Calculated properties

trigonal ordered GaSe₀.₇₅S₀.₂₅ (space group P3m1) was studied in LDA, where its unit cell volume (8 atoms) equals 183.3 Å³ and its volume per atom equals 22.92 Å³.
orthorhombic Ga₃LaO₆ (space group Cmc2₁) was studied in r2SCAN+rVV10, where its unit cell volume (Z = 12) equals 1556 Å³ and its volume per atom equals 12.97 Å³.
AlGaTe2 (space group Cm) was studied in SevenNet-l3i5+D3(BJ) (machine-learned potential), where its unit cell volume (24 atoms) equals 735.3 Å³.
Within TM, trigonal Cu₂HfSc₂ (space group P3̄m1) is found to have a unit cell volume (Z = 1) of 94.88 Å³.
GeTeI (space group P-1) was studied in PET-MAD-S 1.6+D3(BJ) (machine-learned potential), where its unit cell volume equals 219.0 Å³ and its number of atoms in the cell equals 6.
MgZr4Cu (space group P4/mmm) was studied in HISS, where its unit cell volume equals 130.9 Å³ and its number of formula units Z equals 1.
Within PET-OMat-S (machine-learned potential), rhombohedral As₂GdY (space group R3̄m) is found to have a unit cell volume (hexagonal axes) of 302.9 Å³, a number of atoms in the cell of 12 and a volume per atom of 25.24 Å³.
Within LDA, trigonal AlAsGaN (space group P3m1) is found to have a unit cell volume of 64.68 Å³ and a number of formula units Z of 1.
RbCuZrTeSe2 (space group Cmcm) was studied in r2SCAN+rVV10, where its unit cell volume equals 661.4 Å³ and its number of formula units Z equals 4.
SrCaCuO3 (space group Imm2) was studied in r2SCAN, where its unit cell volume equals 161.6 Å³ and its number of atoms in the cell equals 12.
trigonal C₈Ge₃Sn (space group P3m1) was studied in r2SCAN, where its unit cell volume equals 127.6 Å³ and its number of formula units Z equals 1.
monoclinic CsFeO₂ (space group Cc) was studied in r2SCAN+U+rVV10, where its unit cell volume equals 582.4 Å³ and its number of atoms in the cell equals 32.
Within r2SCAN, Mn2Pd3Pt7 (space group Fmmm) is found to have a unit cell volume of 721.0 Å³ and a number of formula units Z of 4.
Ca2CuZn3 (space group R-3m) was studied in HSEsol+SOC, where its unit cell volume (hexagonal axes) equals 345.8 Å³, its number of atoms in the cell equals 18 and its volume per atom equals 19.21 Å³.
Within r2SCAN+D3(BJ), rhombohedral ordered KGaS₁.₅Se₀.₅ (space group R3m) is found to have a unit cell volume (hexagonal axes, 24 atoms) of 707.5 Å³.
Within r2SCAN+D3(BJ)-ATM, In5PAs4 (space group I-4) is found to have a unit cell volume (20 atoms) of 551.9 Å³.
RbAuTe (space group P63/mmc) was studied in r2SCAN, where its unit cell volume (Z = 2) equals 203.3 Å³.
Th2Mn3C2As2 (space group I4/mmm) was studied in r2SCAN, where its unit cell volume (Z = 2) equals 308.5 Å³.
Within r2SCAN+D3(BJ)-ATM, monoclinic O₈SeTe₃ (space group C2) is found to have a unit cell volume of 348.4 Å³, a number of atoms in the cell of 24 and a volume per atom of 14.51 Å³.
Within PBE, monoclinic Fe₂In₅Zr₄ (space group P2/m) is found to have a unit cell volume (11 atoms) of 227.7 Å³ and a volume per atom of 20.70 Å³.
Within PBEsol, CuAg3Au3In5 (space group P3m1) is found to have a unit cell volume of 253.2 Å³ and a number of atoms in the cell of 12.
tetragonal ordered Cu₃P₀.₅As₀.₅ (space group P4/mmm) was studied in PBEsol, where its unit cell volume equals 96.72 Å³, its number of atoms in the cell equals 8 and its volume per atom equals 12.09 Å³.
tetragonal CZTS (Cu₂ZnSnS₄) (space group I4̄) was studied in PBE+D3(BJ), where its unit cell volume (Z = 2) equals 316.9 Å³.
Within PET-OMat-S (machine-learned potential), Y3AsTe2 (space group P-3m1) is found to have a unit cell volume (6 atoms) of 166.7 Å³.
orthorhombic NbSbSe₄ (space group Cmc2₁) was studied in r2SCAN+rVV10, where its unit cell volume equals 577.9 Å³, its number of formula units Z equals 4 and its volume per atom equals 24.08 Å³.
Within r2SCAN, tetragonal Ni₂O₄Zn (space group I4₁/a) is found to have a unit cell volume (Z = 4) of 273.3 Å³ and a volume per atom of 9.760 Å³.
Within HSE06, orthorhombic GeNb₅ (space group Cmmm) is found to have a unit cell volume of 207.6 Å³, a number of formula units Z of 2 and a volume per atom of 17.30 Å³.
Within HSE06, monoclinic As₂La₄SbTe (space group P2/m) is found to have a unit cell volume (Z = 1) of 253.9 Å³.
tetragonal AgCu₈ (space group I4/mmm) was studied in HSE06, where its unit cell volume (18 atoms) equals 228.0 Å³.
Within PET-MAD-S 1.6 (machine-learned potential), tetragonal C₃Ti₂Zr (space group I4/mmm) is found to have a unit cell volume (Z = 2) of 135.6 Å³.
monoclinic AlBN₂ (space group Cm) was studied in r2SCAN, where its unit cell volume (Z = 4) equals 138.5 Å³.
Within r2SCAN+U, orthorhombic Br₇Ce₂K (space group Cmmm) is found to have a unit cell volume (Z = 2) of 794.4 Å³ and a volume per atom of 39.72 Å³.